DFT results

Calculations on K2InSn2Cl7 in Imm2 with r2SCAN + spin-orbit coupling yield a magnitude of the valence-band spin splitting of 2 meV and a conduction-electron spin splitting of 30 meV.